Simulation summary

formula, symmetry, functional, average distance d_avg from Pt to the 12 nearest atoms [Å]
Hf2 Pd3 Pt3, No. 69, r²SCAN, 2.824